Computed values

| compound | space group | method | result |
|---|---|---|---|
| PaP2 | P4/nmm | r²SCAN | interband ε2 at 0.5 eV 26; interband ε2 at 0.75 eV 16; interband ε2 at 1 eV 15; interband ε2 at 1.25 eV 15; interband ε2 at 1.5 eV 16; interband ε2 at 2 eV 22 |
| Ti6FeTe2 | P-62m | r²SCAN | interband ε2 at 3 eV 19; interband ε2 at 5 eV 7.4 |
| PdAgSb4 | P2_1/c | r²SCAN | interband ε2 at 3 eV 15; interband ε2 at 5 eV 4.1 |
| Ag7Au5 | Pmm2 | r²SCAN | interband ε2 at 3 eV 4.1; interband ε2 at 5 eV 4.3 |
| VMo2 | Cmcm | r²SCAN | interband ε2 at 3 eV 23; interband ε2 at 5 eV 15 |
| Sr3RhCu | P2_1/m | r²SCAN | interband ε2 at 0.5 eV 34; interband ε2 at 0.75 eV 28; interband ε2 at 1 eV 23; interband ε2 at 1.25 eV 16; interband ε2 at 1.5 eV 15; interband ε2 at 2 eV 15 |
| Ca4RhAg | P4/mmm | r²SCAN | interband ε2 at 3 eV 4.5; interband ε2 at 5 eV 3.1 |
| Y2Zn5Ga | Cmcm | r²SCAN | interband ε2 at 0.5 eV 101; interband ε2 at 0.75 eV 54; interband ε2 at 1 eV 33; interband ε2 at 1.25 eV 28; interband ε2 at 1.5 eV 26; interband ε2 at 2 eV 15 |
| TiRhGa | P-62m | r²SCAN | interband ε2 at 0.5 eV 24; interband ε2 at 0.75 eV 36; interband ε2 at 1 eV 33; interband ε2 at 1.25 eV 29; interband ε2 at 1.5 eV 28; interband ε2 at 2 eV 30 |
| HoRuGa3 | Pm-3m | r²SCAN | interband ε2 at 3 eV 14; interband ε2 at 5 eV 11 |
| CaYIrGe2 | C2/m | r²SCAN | interband ε2 at 3 eV 13; interband ε2 at 5 eV 8.6 |
| Pt3Si2 | Cmcm | r²SCAN | interband ε2 at 0.5 eV 31; interband ε2 at 0.75 eV 19; interband ε2 at 1 eV 18; interband ε2 at 1.25 eV 21; interband ε2 at 1.5 eV 20; interband ε2 at 2 eV 16 |